DFT results

| Compound | Symmetry | Method | Remark | Total spin moment [μB/formula unit] |
|---|---|---|---|---|
| ZrPt2Si2 | I4/mmm | r2SCAN | - | 0.00 |
| Ca2ZrO3 | P63/mmc | r2SCAN | - | 0.00 |
| GdCuSi | P63/mmc | r2SCAN | - | 7.2 |
| copper tantalum sulfide (CuTa2S4) | P3m1 | optB86b-vdW | - | 0.00 |
| palladium aluminum germanide (Pd6AlGe2) | P-62m | PBE | - | 0.00 |
| calcium cobalt titanium oxide (CaCoTi2O6) | P42/nmc | HSE06 | the magnetic order is undecided | 0.00 |
| CaLaY2 | R-3m | r2SCAN | the magnetic order is undecided | 0.4 |
| Nd3SbTe3 | P213 | r2SCAN+rVV10 | 4f moments left out | 0.00 |
| iron indium silicide (Fe6InSi) | P4/mmm | r2SCAN | doubtful: it relaxed to a cell whose proportions differ from the given one's by over 8%; another spin order may be lower | 15.23 |
| TaNbNi4Zn2 intermetallic | P4/mmm | r2SCAN | - | 0.00 |
| YV4Cu3O12 | Im-3 | LDA | - | 0.00 |
| AcMnTeO6 | P312 | BEEF-vdW | another spin order may be lower | 2.00 |
| cobalt vanadium telluride (CoV2Te6) | C2/m | r2SCAN+rVV10 | - | 0.00 |
| Na3BrCl2 | P-3m1 | r2SCAN | - | 0.00 |
| Ti2CoPt intermetallic | P4/mmm | r2SCAN | - | 0.2 |
| C6H8CuN6O8 | P21/c | r2SCAN+rVV10 | - | 1.00 |